First-principles data

Formula, Space group, System, Method, Remark, Result, experiment
AgCu3F6, C2/m, -, DFT (r2SCAN), -, vibrational entropy S_vib at T = 50 K 38 J/(mol K); vibrational entropy S_vib at T = 100 K 107 J/(mol K); vibrational entropy S_vib at T = 200 K 225 J/(mol K); vibrational entropy S_vib at T = 298 K 310 J/(mol K); vibrational entropy S_vib at T = 600 K 475 J/(mol K); vibrational entropy S_vib at T = 1000 K 600 J/(mol K), -
zinc-blende AlAs, F-43m, -, "r2SCAN, harmonic, at constant volume", -, lattice specific heat at 298 K in the harmonic approximation (r2SCAN) 43.8 J/(mol K), "heat capacity = 45.8 J/(mol K) (zincblende, single crystal)"
LaRuC2, Amm2, -, PBEsol+DMFT, -, Sommerfeld coefficient γ 5.020 mJ/(mol K²), -
glassy Fe69W5B26 (at.%), -, -, DFT (r2SCAN), a learned potential made the glass, vibrational entropy S_vib at 300 K 2.89 k_B per atom; zero-point energy 52.7 meV atom⁻¹, -
"SnO2–Ga2O3–ZnO glass (65.4 mol% SnO2, 23.5 mol% Ga2O3, 11.1 mol% ZnO)", -, -, r2SCAN+rVV10, a learned potential made the glass, vibrational entropy S_vib at 300 K 2.35 k_B per atom; zero-point energy 69.0 meV atom⁻¹, -
MgGeV2O8, C2/m, -, "a learned potential, harmonic, on a structure that the potential relaxed and DFT didn't", -, "upper edge divided by lower edge of the lowest-frequency gap in the phonon spectrum computed with a machine-learning force field (1 without a gap) 1.17; EZP (ML potential) 80.7 meV atom⁻¹; S_vib (298 K, MLIP) 190 J/(mol K)", -
YRu2NiGa4, R-3m, keeping the YCo2NiGa4 lattice, PBEsol+DMFT, -, Sommerfeld coefficient γ 9.160 mJ/(mol K²), -
Sc3In2Al, P4/mmm, -, DFT (r2SCAN), -, E above hull 7 meV atom⁻¹; cohesive energy 3.93 eV atom⁻¹; electronic DOS g(EF) 0.53 per eV per atom; bare electronic specific heat coefficient γ 7.50 mJ/(mol K²); mass per unit volume 5.09 g/cm3, -
MoInO4, C2/c, -, PBEsol+DMFT, -, Sommerfeld coefficient γ 18.906 mJ/(mol K²), -
PtAg2, P-3m1, -, "r2SCAN, harmonic, at constant volume", -, lattice specific heat at 298 K in the harmonic approximation (r2SCAN) 72.6 J/(mol K), -
Nb2MoSe6, C2/m, -, r2SCAN+rVV10, -, E above hull 76 meV atom⁻¹; cohesive energy 4.82 eV atom⁻¹; electronic DOS g(EF) 0.30 per eV per atom; bare electronic specific heat coefficient γ 6.30 mJ/(mol K²); mass per unit volume 6.33 g/cm3, -
Ag6Zn2Al, C2/c, -, DFT (r2SCAN), -, E above hull 53 meV atom⁻¹; cohesive energy 2.64 eV atom⁻¹; electronic DOS g(EF) 0.25 per eV per atom; bare electronic specific heat coefficient γ 5.22 mJ/(mol K²); mass per unit volume 9.07 g/cm3, -
UPTe, I4/mmm, -, DFT (r2SCAN), -, E above hull 6 meV atom⁻¹; cohesive energy 4.72 eV atom⁻¹; electronic DOS g(EF) 0.29 per eV per atom; bare electronic specific heat coefficient γ 2.07 mJ/(mol K²); mass per unit volume 8.99 g/cm3; formation energy per atom including spin-orbit coupling -1.021 eV atom⁻¹, -
Rh4Pt4Sn, I4/mmm, -, DFT (r2SCAN), -, E above hull 38 meV atom⁻¹; cohesive energy 5.46 eV atom⁻¹; electronic DOS g(EF) 1.03 per eV per atom; bare electronic specific heat coefficient γ 21.87 mJ/(mol K²); mass per unit volume 16.13 g/cm3; formation energy per atom including spin-orbit coupling -0.142 eV atom⁻¹, -
V3W5, Im-3m, -1.5% (110) biaxial strain, PBEsol+DMFT, -, Sommerfeld coefficient γ 10.064 mJ/(mol K²), -
Ti4V3Mn5, Amm2, -, DFT (r2SCAN), -, E above hull 24 meV atom⁻¹; cohesive energy 4.21 eV atom⁻¹; electronic DOS g(EF) 0.48 per eV per atom; bare electronic specific heat coefficient γ 13.7 mJ/(mol K²); mass per unit volume 6.04 g/cm3, -
Pd14AlSn, P4/mmm, -, DFT (r2SCAN), -, E above hull 20 meV atom⁻¹; cohesive energy 4.31 eV atom⁻¹; electronic DOS g(EF) 0.87 per eV per atom; bare electronic specific heat coefficient γ 32.8 mJ/(mol K²); mass per unit volume 11.25 g/cm3; formation energy per atom including spin-orbit coupling -0.288 eV atom⁻¹, -
Ni2CuZn, Cm, -, DFT (r2SCAN), -, E above hull 53 meV atom⁻¹; cohesive energy 3.74 eV atom⁻¹; electronic DOS g(EF) 0.62 per eV per atom; bare electronic specific heat coefficient γ 5.88 mJ/(mol K²); mass per unit volume 9.11 g/cm3, -
B2AsP, P-4m2, -, DFT-PBEsol, -, standard entropy at 298.15 K 51.56 J/(mol K), -
HfTaW2, R3m, -, "a learned potential, quasi-harmonic to first order, at constant pressure, without any electrons' part, on a structure that the potential relaxed and DFT didn't", -, MLIP-predicted specific heat at constant pressure at 300 K 96.4 J/(mol K), -
CaCrFeP2, I-4m2, -, DFT (r2SCAN), -, E above hull 74 meV atom⁻¹; cohesive energy 4.15 eV atom⁻¹; electronic DOS g(EF) 0.21 per eV per atom; bare electronic specific heat coefficient γ 2.45 mJ/(mol K²); mass per unit volume 4.23 g/cm3, -
Li2NiO3, C2/m, -, r2SCAN+U, -, vibrational entropy S_vib at T = 50 K 1.2 J/(mol K); vibrational entropy S_vib at T = 100 K 9.0 J/(mol K); vibrational entropy S_vib at T = 200 K 40.8 J/(mol K); vibrational entropy S_vib at T = 298 K 76.8 J/(mol K); vibrational entropy S_vib at T = 600 K 162.6 J/(mol K); vibrational entropy S_vib at T = 1000 K 234.6 J/(mol K), -
LiNi2Sn, Fm-3m, -, DFT (r2SCAN), -, E above hull 20 meV atom⁻¹; cohesive energy 3.76 eV atom⁻¹; electronic DOS g(EF) 0.57 per eV per atom; bare electronic specific heat coefficient γ 5.40 mJ/(mol K²); mass per unit volume 7.69 g/cm3; formation energy per atom including spin-orbit coupling -0.221 eV atom⁻¹, -
FePtCu2, Pmm2, -, DFT (r2SCAN), -, E above hull 70 meV atom⁻¹; cohesive energy 4.64 eV atom⁻¹; electronic DOS g(EF) 0.47 per eV per atom; bare electronic specific heat coefficient γ 4.40 mJ/(mol K²); mass per unit volume 12.25 g/cm3; formation energy per atom including spin-orbit coupling -0.100 eV atom⁻¹, -